In the lab, BaI2 (Pnma) shows a formation enthalpy of -144.5 kcal/mol (298 K).
Task: estimate the AM05 result for orthorhombic BaI2.
Answer: formation energy -1.78 eV per atom

Q: What does r2SCAN+rVV10 give for RbTh2Se6 (Immm)?
A: The interband ε2 (0.5 eV) is 0.00, the interband ε2 (0.75 eV) is 0.00, the interband ε2 (1 eV) is 0.00, the interband ε2 (1.25 eV) is 0.00, the interband ε2 (1.5 eV) is 0.25 and the interband ε2 (2 eV) is 1.4.

Task: estimate the DFT-r2SCAN result for ZnWO4 (P2/c).
Answer: calculated band gap 3.23 eV

Q: What does AK13 give for Y4N2SSe2 (C2/m) (remark: doubtful)?
A: The mean electron effective mass is 1.35 electron masses.

Q: What does r2SCAN+rVV10 give for a PtF4(100) [Fdd2]/SrTe(100) [Fm-3m] junction?
A: The work of separation is 1.43 J/m², the shortest distance across is 2.34 Å and the interface dipole is 5.16 eV.

Q: What does PET-OMAD-S (machine-learned potential) give for Ga4AsPSb2 (I-4) (+1.5% strain along [100], no Poisson relaxation)?
A: The lowest optical phonon at the zone centre (negative if imaginary) is 67.18 cm⁻¹.

Q: What does r2SCAN with HSE06 band edges give for the a-ZrO2–CoNb interface (remark: a learned potential made the glass; doubtful)?
A: The hole barrier is 3.95 eV.

Q: What does r2SCAN+rVV10 give for Rb4Th2(P2Se6)3 (P-1)?
A: The mean electron effective mass is 4.50 electron masses.

Task: estimate the r2SCAN+rVV10 result for C32H28N6NiO4 (P-1).
Answer: net magnetic moment 0.03 μB per atom

Q: What does r2SCAN with HSE06 band edges give for Dy on K's site in KBH4 (P42/nmc)?
A: The emission width at 300 K (hole capture at charge +1) is 0.58 eV.

Task: estimate the r2SCAN+rVV10 with HSE06 band edges result for a fluorine substitutional on tellurium in Mg4Te3S (Pmn2_1) (2a (0, 0.16, 0.61)).
Answer: unpaired electrons (charge +1) 0.00, unpaired electrons (charge 0) 1 and unpaired electrons (charge -1) 0.00

Task: estimate the DFT-r2SCAN result for the Ag2S2O7(1 0 0) surface (P-1) (O termination above O, O and 2 Ag, from the bulk band edges).
Answer: surface ionization energy 6.97 eV

Q: What does DFT-r2SCAN give for K4HgGa12Sb4P6 (I-43m)?
A: The volume is 23.8 Å³ per atom.

Task: estimate the rSCAN result for CuAsSeTe (R-3m).
Answer: hole mass (harmonic mean over directions) 0.357 m_e

Q: What does HSE06 + spin-orbit coupling give for holes in K2Mg(NH2)4 (P2_1/c) (remark: The holes are so heavy that they may hop rather than move in bands, which the calculation assumes)?
A: The Seebeck coefficient at 900 K (doping 1e+18 per cm³) is 813 μV/K, the Seebeck coefficient at 900 K (doping 1e+19 per cm³) is 614 μV/K, the Seebeck coefficient at 900 K (doping 1e+20 per cm³) is 416 μV/K and the Seebeck coefficient at 900 K (doping 1e+21 per cm³) is 213 μV/K.

Q: What does DFT-r2SCAN give for DyBi2O4Br (P4/mmm) (for T = 600 K)?
A: The median speed (heat carriers along the best direction) is 2.0 km/s and the median lifetime (heat carriers along the best direction) is 6.8 ps.